Simulation summary

Calculations on tetragonal Mg1 O2 Zn1 (P4/mmm, tetragonal) with r²SCAN+rVV10 yield a cell volume per atom of 9.4 Å3/atom.